Calculated properties

Cs2Li14Pb3O14 [Immm] by r2SCAN shifted to the HSE06 gap -> lowest photon energy with direct absorption coefficient α_dir ≥ 1 μm⁻¹ 3.63 eV, theoretical excess of the optical onset over the energy gap 0.24 eV, lowest photon energy with direct absorption coefficient α_dir ≥ 10 μm⁻¹ 4.08 eV, optical absorption coefficient for vertical transitions at a wavelength of 589 nm 0.00 per μm, ideal PCE at 0.5 μm absorber thickness (direct transitions only) 0.7 %